Calculated properties

| Crystal | Symmetry | System | Method | Remark | Result |
|---|---|---|---|---|---|
| MnFeCoSn | Pmmm, orthorhombic | on the lattice of MnCoRuSn | DFT-PBEsol | without LO-TO splitting | top zone-centre optical mode 259 cm⁻¹ |
| La3Rh2Ga9 | Immm | - | DFT-r2SCAN | - | real part ε_1 of the complex permittivity for 633 nm light 5.1; ε_2 at 633 nm 25 |
| SnGeSe2 | P21/m | - | r2SCAN+rVV10 | - | density 5.86 g/cm³ |
| LaY2Ni4Al2 | C2/m, monoclinic | - | DFT-r2SCAN | metallic, and in good metals electrons carry most of the heat | electron thermal conductivity k_e at room temperature (WF law) 15 W m⁻¹ K⁻¹; bulk-to-shear modulus ratio 2.88; longitudinal sound velocity 4.82 km/s; transverse elastic wave velocity v_t 2.35 km/s; average elastic wave velocity v_m 2.64 km/s; θ_Debye 297 K; minimum lattice contribution to the thermal conductivity 0.75 W m⁻¹ K⁻¹ |
| MgPd14In | P4/mmm, tetragonal | neutral palladium vacancy (VPd) (site 3 of 5), 32-atom cell, from the pure elements | DFT-PBEsol | doubtful | formation energy 1.64 eV |
| MnCm6Si2S14 | P3, trigonal | - | r2SCAN shifted to the HSE06 gap | - | computed absorption threshold measured from the band-gap energy 0.08 eV; direct absorption onset at α = 10 μm⁻¹ 3.11 eV; direct-transition absorption coefficient α(589 nm) 0.00 per μm; ideal solar cell efficiency η (thickness L = 0.5 μm, direct absorption) 8.6 % |
| Ba2PdAuAl4 | Amm2 | - | DFT-r2SCAN | - | formation energy per atom -0.61 eV/atom |
| wurtzite AlN | - | germanium-scandium pair (GeAl–ScAl) | DFT-HSE06 | some electrons of Ge_Al–Sc_Al(-2) may be the host's own | (-/2-) thermodynamic transition level above the valence band edge 5.58 eV; (-/2-) thermodynamic transition level below the conduction band edge 0.01 eV |
| Cs2Mg3SiAs4 | C222 | - | r2SCAN+rVV10 | - | electron m* (∥ a) 0.34 m_e; electron effective mass m_e* along the c direction 0.38 m_e; m_e*[010] 3.4 m_e |
| DyCu2Si2 | I4/mmm, tetragonal | (100) facet, 5.9 Å film | DFT-PBEsol | doubtful | near-Fermi-level density of states (DOS, window half-width ≈ 0.2 eV) 1.701 states/eV per atom |
| ZnPdIn2Te4 | I-42m, tetragonal | - | DFT-r2SCAN | - | formation energy per atom -0.40 eV/atom |
| In2O3 | - | La migration by the interstitial mechanism, bixbyite, charge +3 | DFT-r2SCAN | this method missed its lab check | energy barrier for migration in three dimensions 2.27 eV |